Computed values

Task: estimate the DFT (r2SCAN) result for amorphous Fe0.62Co0.28Zr0.1 (remark: a learned potential made the glass; some cells are partly ordered).
Answer: vibrational entropy at 300 K 3.64 k_B per atom and zero-point energy 35.4 meV/atom

Task: estimate the r2SCAN+rVV10 result for amorphous C-H-Si (14 at.% H and 13 at.% Si, balance C, ρ = 2.051 g/cm³) (remark: a learned potential made the glass).
Answer: vibrational entropy at 300 K 0.902 k_B per atom and zero-point energy 166 meV/atom